Simulation summary

r2SCAN meta-GGA gives TiMn$_2$C (P4/nmm) a reflectivity at 450 nm of 46 %, a reflectivity at 550 nm of 47 %, a reflectivity at 633 nm of 49 % and a reflectivity at 650 nm of 50 %.

r2SCAN meta-GGA predicts that Sc5Se2 (C2/c) has a reflectivity at 450 nm of 36 %, a reflectivity at 550 nm of 44 %, a reflectivity at 633 nm of 47 % and a reflectivity at 650 nm of 47 %.

r2SCAN meta-GGA gives YMnIr (Imma) a reflectivity at 450 nm of 49 %, a reflectivity at 550 nm of 51 %, a reflectivity at 633 nm of 56 % and a reflectivity at 650 nm of 56 %.

r2SCAN meta-GGA predicts that DyAlGe (Cmcm) has a reflectivity at 450 nm of 53 %, a reflectivity at 550 nm of 51 %, a reflectivity at 633 nm of 54 % and a reflectivity at 650 nm of 54 %.

r2SCAN meta-GGA gives HfNbMo (I4mm) a reflectivity at 450 nm of 56 %, a reflectivity at 550 nm of 57 %, a reflectivity at 633 nm of 57 % and a reflectivity at 650 nm of 56 %.

r2SCAN meta-GGA predicts that ReB2-type WB2 (P63/mmc) has a reflectivity at 450 nm of 46 %, a reflectivity at 550 nm of 53 %, a reflectivity at 633 nm of 53 % and a reflectivity at 650 nm of 53 %.

r2SCAN meta-GGA predicts that Mg5Sn2 (Ibam) has a reflectivity at 450 nm of 70 %, a reflectivity at 550 nm of 70 %, a reflectivity at 633 nm of 67 % and a reflectivity at 650 nm of 66 %.

r2SCAN+rVV10 predicts that La$_3$RhNTe (P2$_1$/m) has a reflectivity at 450 nm of 38 %, a reflectivity at 550 nm of 34 %, a reflectivity at 633 nm of 33 % and a reflectivity at 650 nm of 32 %.

r2SCAN meta-GGA predicts that Sc3Ir7B2 (Cmmm) has a reflectivity at 450 nm of 53 %, a reflectivity at 550 nm of 50 %, a reflectivity at 633 nm of 51 % and a reflectivity at 650 nm of 52 %.

r2SCAN meta-GGA predicts that CaPtAuAl2 (P4/nmm) has a reflectivity at 450 nm of 66 %, a reflectivity at 550 nm of 71 %, a reflectivity at 633 nm of 74 % and a reflectivity at 650 nm of 75 %.

r2SCAN meta-GGA gives Pd$_3$Cd$_2$In$_2$ (R$\bar{3}$m) a reflectivity at 450 nm of 39 %, a reflectivity at 550 nm of 67 %, a reflectivity at 633 nm of 81 % and a reflectivity at 650 nm of 83 %.

r2SCAN meta-GGA gives Sr$_2$Pt$_4$ZnIn$_3$ (P$\bar{4}$m2) a reflectivity at 450 nm of 48 %, a reflectivity at 550 nm of 63 %, a reflectivity at 633 nm of 67 % and a reflectivity at 650 nm of 67 %.

r2SCAN+rVV10 predicts that BaLaPdS$_3$ (Cmcm) has a reflectivity at 450 nm of 22 %, a reflectivity at 550 nm of 18 %, a reflectivity at 633 nm of 18 % and a reflectivity at 650 nm of 17 %.

r2SCAN meta-GGA predicts that Y$_2$NiIrZn (Imm2) has a reflectivity at 450 nm of 49 %, a reflectivity at 550 nm of 49 %, a reflectivity at 633 nm of 49 % and a reflectivity at 650 nm of 51 %.

r2SCAN meta-GGA gives Hf2TaRu5Si2 (P4/mbm) a reflectivity at 450 nm of 55 %, a reflectivity at 550 nm of 54 %, a reflectivity at 633 nm of 52 % and a reflectivity at 650 nm of 51 %.

r2SCAN meta-GGA gives Rh$_{12}$IrPt$_3$ (P4/mmm) a reflectivity at 450 nm of 77 %, a reflectivity at 550 nm of 81 %, a reflectivity at 633 nm of 82 % and a reflectivity at 650 nm of 82 %.

r2SCAN meta-GGA predicts that CaMgPb (Pnma) has a reflectivity at 450 nm of 61 %, a reflectivity at 550 nm of 63 %, a reflectivity at 633 nm of 56 % and a reflectivity at 650 nm of 56 %.

r2SCAN meta-GGA gives ytterbium(II) fluoride (P4$_2$/mnm) a reflectivity at 450 nm of 7 %, a reflectivity at 550 nm of 10 %, a reflectivity at 633 nm of 5 % and a reflectivity at 650 nm of 5 %.

r2SCAN meta-GGA predicts that BaNiSi3 (I4mm) has a reflectivity at 450 nm of 51 %, a reflectivity at 550 nm of 48 %, a reflectivity at 633 nm of 47 % and a reflectivity at 650 nm of 47 %.

r2SCAN meta-GGA gives Ni$_2$BiAs (Pbcm) a reflectivity at 450 nm of 48 %, a reflectivity at 550 nm of 57 %, a reflectivity at 633 nm of 64 % and a reflectivity at 650 nm of 66 %.

r2SCAN meta-GGA gives Y2Au4In3 (P-3m1) a reflectivity at 450 nm of 62 %, a reflectivity at 550 nm of 72 %, a reflectivity at 633 nm of 75 % and a reflectivity at 650 nm of 75 %.

r2SCAN meta-GGA gives RuCuZn (P4/nmm) a reflectivity at 450 nm of 62 %, a reflectivity at 550 nm of 65 %, a reflectivity at 633 nm of 66 % and a reflectivity at 650 nm of 66 %.

r2SCAN meta-GGA gives Mg$_2$Ir$_2$Ge (Immm) a reflectivity at 450 nm of 42 %, a reflectivity at 550 nm of 49 %, a reflectivity at 633 nm of 52 % and a reflectivity at 650 nm of 53 %.

r2SCAN meta-GGA predicts that scandium monosilicide (Pnma) has a reflectivity at 450 nm of 42 %, a reflectivity at 550 nm of 43 %, a reflectivity at 633 nm of 45 % and a reflectivity at 650 nm of 45 %.